YCrB4 in Pbam, no. 55 by revTPSS => formation energy from the elements -0.73 eV per atom
Mg2OS in I-42d, no. 122 by DFT-HSE06 => formation energy from the elements -2.05 eV per atom
In4Sn3O12 in P1, no. 1 by DFT-r2SCAN => formation energy from the elements -1.82 eV per atom
Zn3CrN4 in I-42m by DFT-r2SCAN => formation energy from the elements -0.25 eV per atom
NaLi4CuAs2 in R-3m, no. 166 by DFT-r2SCAN => formation energy from the elements -0.63 eV per atom
Fr2BaZn3F12 in R-3m by DFT-r2SCAN => formation energy from the elements -2.70 eV per atom
Ti6InSn2 in P-62m, no. 189 by r2SCAN+SOC => formation energy from the elements -0.22 eV per atom
Cr5Ge3 in I4/mcm, no. 140 by revTPSS => formation energy from the elements -0.07 eV per atom
Rb3La2ErSe6 in C2/m, no. 12 by r2SCAN+rVV10 => formation energy from the elements -2.06 eV per atom
2H-CuAlO2 in P63/mmc by r2SCAN+U+rVV10 => formation energy from the elements -2.38 eV per atom
WMo3Se2S6 in P-6m2, no. 187 by HSE06+D3 => formation energy from the elements -0.88 eV per atom
BaCdNH in P63mc, no. 186 by DFT-r2SCAN (remark: doubtful: two programs disagree under PBEsol) => formation energy from the elements -0.28 eV per atom
TaW4Mo in Cmm2, no. 35 by vdW-DF (remark: doubtful: it includes the strain energy of another functional's geometry) => formation energy from the elements -0.02 eV per atom
SrLaAlGeO6 in I-4, no. 82 by DFT-r2SCAN => formation energy from the elements -3.04 eV per atom
Rb3Tm2PuS6 in C2/m, no. 12 by r2SCAN+rVV10 => formation energy from the elements -2.10 eV per atom
Cr2As in P4/nmm by DFT-r2SCAN => formation energy from the elements -0.20 eV per atom
Ni3Mo2Al in P4/mmm, no. 123 by MACE-MPA-0 (machine-learned potential) => formation energy from the elements -0.20 eV per atom
Ni3Cu6Sn2Bi in P3m1 by DFT-HSE06 => formation energy from the elements 0.01 eV per atom
Ca2CoPtN in P4/mmm, no. 123 by DFT-r2SCAN => formation energy from the elements -0.77 eV per atom
Cd2BeSeTe2 in Imm2, no. 44 by DFT-r2SCAN => formation energy from the elements -0.54 eV per atom
Mo4N3H in P63/mmc, no. 194 by DFT-PBEsol => formation energy from the elements -0.41 eV per atom
Ba3La2(CO3)5F2 in C2/m, no. 12 by DFT-r2SCAN => formation energy from the elements -2.68 eV per atom
Tl2BrF3 in C2/m, no. 12 by r2SCAN+rVV10 => formation energy from the elements -1.72 eV per atom
Mg2SnGeS6 in R3, no. 146 by SevenNet-l3i5 (machine-learned potential) => formation energy from the elements -0.67 eV per atom
CuH10As4O16 in P-1, no. 2 by r2SCAN+rVV10 => formation energy from the elements -1.16 eV per atom
Sc23InAl40O96 in C222, no. 21 by DFT-r2SCAN => formation energy from the elements -3.46 eV per atom
keatite (SiO2) by r2SCAN+rVV10 => formation energy from the elements -3.04 eV per atom; vs expt.: SiO2 (phase not stated): formation enthalpy = -3.15 eV/atom (298 K, crystalline)
NaCl-type LiI by vdW-DF2 => formation energy from the elements -1.30 eV per atom; vs expt.: formation enthalpy = -270.3 kJ/mol (cubic, 298 K)
CrMn2Rh in P4/mmm, no. 123 by DFT-r2SCAN => formation energy from the elements -0.33 eV per atom
Au6InSb in P-6m2, no. 187 by MS1 => formation energy from the elements -0.05 eV per atom
Zr3Mo2Co2Si2 in P21, no. 4 by DFT-r2SCAN => formation energy from the elements -0.52 eV per atom
CdPd(CN)6 in Fm-3m, no. 225 by DFT-r2SCAN => formation energy from the elements 0.46 eV per atom